Simulation summary

With r2SCAN with spin–orbit coupling, we obtain for p-type transport in Ba4ZrO6 (space group No. 167) a highest power factor over relaxation time (300 K) of 5.1 ×10¹⁰ W/(m K² s), a highest power factor over relaxation time (600 K) of 10 ×10¹⁰ W/(m K² s) and a highest power factor over relaxation time (900 K) of 13 ×10¹⁰ W/(m K² s).
Calculations on p-type transport in SrCaSn2Te4 (space group No. 10) with HSE06 with spin–orbit coupling yield a highest power factor over relaxation time (300 K) of 5.0 ×10¹⁰ W/(m K² s), a highest power factor over relaxation time (600 K) of 14 ×10¹⁰ W/(m K² s) and a highest power factor over relaxation time (900 K) of 23 ×10¹⁰ W/(m K² s).
With r2SCAN with spin–orbit coupling, we obtain for n-type carriers in KMgSb (space group No. 129) a highest power factor over relaxation time (with a coefficient of at least 100 microvolt per K, 300 K) of 3.5 ×10¹⁰ W/(m K² s) and a highest power factor over relaxation time (with a coefficient of at least 100 microvolt per K, 600 K) of 38 ×10¹⁰ W/(m K² s).
Calculations on p-type transport in Ba4Nb2TeO12 (space group No. 160) with r2SCAN with spin–orbit coupling (remark: The holes are so heavy that they may hop rather than move in bands, which the calculation assumes) yield a highest power factor over relaxation time (300 K) of 21 ×10¹⁰ W/(m K² s), a highest power factor over relaxation time (600 K) of 25 ×10¹⁰ W/(m K² s) and a highest power factor over relaxation time (900 K) of 23 ×10¹⁰ W/(m K² s).
Calculations on p-type transport in Ag2Al2TeSe3 (space group No. 5) with r2SCAN with spin–orbit coupling yield a highest power factor over relaxation time (300 K) of 15 ×10¹⁰ W/(m K² s), a highest power factor over relaxation time (600 K) of 27 ×10¹⁰ W/(m K² s) and a highest power factor over relaxation time (900 K) of 32 ×10¹⁰ W/(m K² s).
Calculations on electrons in Ba(BF4)F (space group Pmn21) with r2SCAN with spin–orbit coupling yield a highest power factor over relaxation time (with a coefficient of at least 100 microvolt per K, 300 K) of 3.2 ×10¹⁰ W/(m K² s), a highest power factor over relaxation time (with a coefficient of at least 100 microvolt per K, 600 K) of 8.7 ×10¹⁰ W/(m K² s) and a highest power factor over relaxation time (with a coefficient of at least 100 microvolt per K, 900 K) of 19 ×10¹⁰ W/(m K² s).
With r2SCAN with spin–orbit coupling, we obtain for p-type transport in BaTe2O6 (space group No. 63) a highest power factor over relaxation time (300 K) of 13 ×10¹⁰ W/(m K² s), a highest power factor over relaxation time (600 K) of 28 ×10¹⁰ W/(m K² s) and a highest power factor over relaxation time (900 K) of 35 ×10¹⁰ W/(m K² s).
Calculations on n-type carriers in Al2SiO (space group No. 122) with r2SCAN with spin–orbit coupling (remark: The undoped crystal's own electrons and holes change the coefficient by 10 μV/K or more up to 10²⁰ per cm³ at 300 K, up to 10²⁰ at 600 K and up to 10²⁰ at 900 K, and the second set's often at heavier doping and lower temperature too. Those values, of which some even have their sign reversed, hang on the overlap, and on giving electrons and holes the same relaxation time. r2SCAN can close a real gap. HSE06 gives these bands no gap) yield a highest power factor over relaxation time (300 K) of 1.7 ×10¹⁰ W/(m K² s), a highest power factor over relaxation time (600 K) of 5.6 ×10¹⁰ W/(m K² s) and a highest power factor over relaxation time (900 K) of 12 ×10¹⁰ W/(m K² s).
Calculations on n-type carriers in AgCd2GaO4 (space group No. 121) with r2SCAN with spin–orbit coupling (remark: The undoped crystal's own electrons and holes change the coefficient by 10 μV/K or more up to 10¹⁹ per cm³ at 300 K, up to 10¹⁹ at 600 K and up to 10²⁰ at 900 K, and the second set's often at heavier doping and lower temperature too. Those values hang on the overlap, and on giving electrons and holes the same relaxation time. r2SCAN can close a real gap. HSE06 gives these bands a gap of 1.07 eV) yield a highest power factor over relaxation time (300 K) of 1.0 ×10¹⁰ W/(m K² s), a highest power factor over relaxation time (600 K) of 3.2 ×10¹⁰ W/(m K² s) and a highest power factor over relaxation time (900 K) of 6.5 ×10¹⁰ W/(m K² s).
Calculations on n-type carriers in Cu2InGaTe4 (space group No. 82) with HSE06 with spin–orbit coupling yield a highest power factor over relaxation time (300 K) of 9.5 ×10¹⁰ W/(m K² s), a highest power factor over relaxation time (600 K) of 32 ×10¹⁰ W/(m K² s) and a highest power factor over relaxation time (900 K) of 56 ×10¹⁰ W/(m K² s).
With r2SCAN with spin–orbit coupling, we obtain for p-type transport in SrGa2O4 (space group No. 14) (remark: The holes are so heavy that they may hop rather than move in bands, which the calculation assumes) a highest power factor over relaxation time (300 K) of 0.84 ×10¹⁰ W/(m K² s), a highest power factor over relaxation time (600 K) of 0.46 ×10¹⁰ W/(m K² s) and a highest power factor over relaxation time (900 K) of 0.45 ×10¹⁰ W/(m K² s).
With HSE06 with spin–orbit coupling, we obtain for n-type carriers in V2O5 (space group No. 43) a highest power factor over relaxation time (300 K) of 15 ×10¹⁰ W/(m K² s), a highest power factor over relaxation time (600 K) of 22 ×10¹⁰ W/(m K² s) and a highest power factor over relaxation time (900 K) of 25 ×10¹⁰ W/(m K² s).
With r2SCAN with spin–orbit coupling, we obtain for electrons in Zn2Sn2SbP3 (space group C2) (remark: The undoped crystal's own electrons and holes change the coefficient by 10 μV/K or more up to 10¹⁸ per cm³ at 900 K, and the second set's often at heavier doping and lower temperature too. Those values hang on the gap, and on giving electrons and holes the same relaxation time. r2SCAN usually makes a gap too narrow. HSE06 gives these bands a gap of 1.00 eV) a highest power factor over relaxation time (300 K) of 11 ×10¹⁰ W/(m K² s), a highest power factor over relaxation time (600 K) of 41 ×10¹⁰ W/(m K² s) and a highest power factor over relaxation time (900 K) of 76 ×10¹⁰ W/(m K² s).
Calculations on n-type carriers in Dion–Jacobson layered perovskite RbCa2Ta3O10 with r2SCAN with spin–orbit coupling yield a highest power factor over relaxation time (300 K) of 3.9 ×10¹⁰ W/(m K² s), a highest power factor over relaxation time (600 K) of 12 ×10¹⁰ W/(m K² s) and a highest power factor over relaxation time (900 K) of 21 ×10¹⁰ W/(m K² s).
Calculations on n-type carriers in CaAlSiN3 (space group No. 4) with r2SCAN with spin–orbit coupling yield a highest power factor over relaxation time (300 K) of 5.5 ×10¹⁰ W/(m K² s), a highest power factor over relaxation time (600 K) of 15 ×10¹⁰ W/(m K² s) and a highest power factor over relaxation time (900 K) of 30 ×10¹⁰ W/(m K² s).
Calculations on n-type carriers in Bi3ScO6 (space group No. 148) with HSE06 with spin–orbit coupling yield a highest power factor over relaxation time (300 K) of 6.7 ×10¹⁰ W/(m K² s), a highest power factor over relaxation time (600 K) of 14 ×10¹⁰ W/(m K² s) and a highest power factor over relaxation time (900 K) of 19 ×10¹⁰ W/(m K² s).
Calculations on n-type carriers in Ba8As5F (space group No. 82) with HSE06 with spin–orbit coupling yield a highest power factor over relaxation time (300 K) of 3.1 ×10¹⁰ W/(m K² s), a highest power factor over relaxation time (600 K) of 8.3 ×10¹⁰ W/(m K² s) and a highest power factor over relaxation time (900 K) of 15 ×10¹⁰ W/(m K² s).
Calculations on p-type transport in Li3NdSb2 (space group No. 164) with DFT-HSE06 yield a highest power factor over relaxation time (300 K) of 5.1 ×10¹⁰ W/(m K² s), a highest power factor over relaxation time (600 K) of 19 ×10¹⁰ W/(m K² s) and a highest power factor over relaxation time (900 K) of 39 ×10¹⁰ W/(m K² s).
Calculations on p-type transport in Mg3CdS4 (space group No. 215) with HSE06 with spin–orbit coupling yield a highest power factor over relaxation time (300 K) of 25 ×10¹⁰ W/(m K² s), a highest power factor over relaxation time (600 K) of 64 ×10¹⁰ W/(m K² s) and a highest power factor over relaxation time (900 K) of 85 ×10¹⁰ W/(m K² s).
With r2SCAN with spin–orbit coupling, we obtain for p-type transport in ZnSnAsP (space group No. 160) (remark: The undoped crystal's own electrons and holes change the coefficient by 10 μV/K or more up to 10¹⁹ per cm³ at 600 K and up to 10¹⁹ at 900 K, and the second set's often at heavier doping and lower temperature too. Those values, of which some even have their sign reversed, hang on the gap, and on giving electrons and holes the same relaxation time. r2SCAN usually makes a gap too narrow. HSE06 gives these bands a gap of 0.57 eV) a highest power factor over relaxation time (300 K) of 9.0 ×10¹⁰ W/(m K² s), a highest power factor over relaxation time (600 K) of 25 ×10¹⁰ W/(m K² s) and a highest power factor over relaxation time (900 K) of 42 ×10¹⁰ W/(m K² s).
Calculations on p-type transport in KInP2S7 (space group No. 5) with HSE06 with spin–orbit coupling yield a highest power factor over relaxation time (300 K) of 12 ×10¹⁰ W/(m K² s), a highest power factor over relaxation time (600 K) of 17 ×10¹⁰ W/(m K² s) and a highest power factor over relaxation time (900 K) of 19 ×10¹⁰ W/(m K² s).
With HSE06 with spin–orbit coupling, we obtain for p-type transport in Ag2MgScF7 (space group No. 44) (remark: The holes are so heavy that they may hop rather than move in bands, which the calculation assumes) a highest power factor over relaxation time (300 K) of 4.3 ×10¹⁰ W/(m K² s), a highest power factor over relaxation time (600 K) of 3.3 ×10¹⁰ W/(m K² s) and a highest power factor over relaxation time (900 K) of 2.8 ×10¹⁰ W/(m K² s).
Calculations on holes in InAl4Sb5 (space group Imm2) with HSE06 with spin–orbit coupling yield a highest power factor over relaxation time (with a coefficient of at least 100 microvolt per K, 300 K) of 5.4 ×10¹⁰ W/(m K² s).
With r2SCAN with spin–orbit coupling, we obtain for p-type transport in BaCaMgTe3 (space group No. 63) a highest power factor over relaxation time (with a coefficient of at least 100 microvolt per K, 300 K) of 5.1 ×10¹⁰ W/(m K² s).